Calculated properties

La2O2(SO4) (C2/c), Mg on La's site / r2SCAN with HSE06 band edges / unpaired electrons (charge +2): 1 / unpaired electrons (charge +1): 0.00 / unpaired electrons (charge -1): 0.00
bulk Janus 3R-molybdenum sulfide selenide, F replacing S (F_S) / r2SCAN+rVV10 with HSE06 band edges / unpaired electrons (charge +1): 0.00 / unpaired electrons (charge 0): 1 / unpaired electrons (charge -1): 0.00